PBEsol+D3 predicts that H substituting for O (6-fold site) in BaMgO2 (P4/nmm) (1 in 16) (remark: doubtful) has a total magnetic moment per cell of 0.001 μ_B and a maximum local spin moment of 0.000 μ_B.

GGA-PBEsol gives substitutional Zn on the Si site (site 2 of 3) in tetragonal La₂VPt₃Si₄ (lanthanum vanadium platinum silicide) (P4̄m2, #115) (1 of 16 replaced) (remark: doubtful) a total magnetic moment per cell of 4.492 μ_B.

r2SCAN meta-GGA gives a neutral vacancy on the Y sublattice (site 3 of 3) in orthorhombic Y₃Sc₂In₂N₇ (yttrium scandium indium nitride) (Imm2, #44) (supercell of 28 atoms) (remark: doubtful: the moment doesn't fit the electron count, so bands are partly filled on this k-mesh) a total magnetic moment per cell of 2.764 μ_B and a maximum local spin moment of 0.468 μ_B.

r2SCAN meta-GGA predicts that substitutional Br on the Se site (site 3 of 5) in trigonal Hf₂Sn₂S₃Se₅ (P3m1, #156) (1 of 15 replaced) (remark: doubtful: the moment doesn't fit the electron count, so bands are partly filled on this k-mesh) has a total magnetic moment per cell of 0.620 μ_B and a maximum local spin moment of 0.100 μ_B.

r²SCAN+rVV10 predicts that Pb substituting for Ga (site 1 of 6) in InGa6P7 (R3m) (1 in 18) (remark: doubtful) has a total magnetic moment per cell of 0.333 μ_B and a maximum local spin moment of 0.044 μ_B.

GGA-PBEsol gives substitutional Bi on the W site in scheelite-type BaWO₄ (I4₁/a, #88) (1 of 4 replaced) a total magnetic moment per cell of 1 μ_B and a maximum local spin moment of 0.156 μ_B.

GGA-PBEsol predicts that a neutral P vacancy in Al3PAs2 (C2) (48-atom cell) (remark: doubtful: the moment doesn't fit the electron count, so bands are partly filled on this k-mesh) has a total magnetic moment per cell of 0.750 μ_B and a maximum local spin moment of 0.052 μ_B.

r²SCAN+rVV10 predicts that Ag substituting for Mg in MgZn2Se2Te (Imm2) (1 in 5) has a total magnetic moment per cell of 0.997 μ_B and a maximum local spin moment of 0.200 μ_B.

TM gives a neutral Ga-on-P antisite (next to 4 In) in orthorhombic In₂GaP₃ (indium gallium phosphide) (Pmn2₁, #31) (supercell of 24 atoms) (remark: doubtful) a total magnetic moment per cell of 0.136 μ_B and a maximum local spin moment of 0.019 μ_B.

HSE06 hybrid DFT predicts that substitutional Ag on the Hg site (site 2 of 5) in trigonal Hg₅ZnS₆ (mercury zinc sulfide) (P3m1, #156) (1 of 20 replaced) (remark: doubtful) has a total magnetic moment per cell of 0.000 μ_B and a maximum local spin moment of 0.000 μ_B.

r2SCAN meta-GGA gives O substituting for F in Sr2CN2F2 (P-3m1) (1 in 8) a total magnetic moment per cell of 1 μ_B and a maximum local spin moment of 0.256 μ_B.

BLYP predicts that substitutional N on the O site (site 2 of 2) in monoclinic CuAsO₄ (C2/c, #15) (doped with 12.5% nitrogen) has a total magnetic moment per cell of 1 μ_B and a maximum local spin moment of 0.615 μ_B.

TASK predicts that a neutral K vacancy in KPbIrH6 (P3m1) (72-atom cell) has a total magnetic moment per cell of 1 μ_B and a maximum local spin moment of 0.162 μ_B.

GGA-PBEsol gives O substituting for F in AuAgF6 (P312) (1 in 18) a total magnetic moment per cell of 1 μ_B and a maximum local spin moment of 0.432 μ_B.

BEEF-vdW predicts that substitutional Al on the Mn site in hexagonal FrMnCl₃ (francium manganese chloride) (P6₃/mmc, #194) (1 of 6 replaced) has a total magnetic moment per cell of 24 μ_B and a maximum local spin moment of 4.349 μ_B.

r2SCAN meta-GGA predicts that a neutral Na-on-As antisite (next to 4 Li and 2 Na) in monoclinic Cs₂NaLi₃As₂ (cesium sodium lithium arsenide) (Pm, #6) (supercell of 32 atoms) has a total magnetic moment per cell of 2 μ_B and a maximum local spin moment of 0.105 μ_B.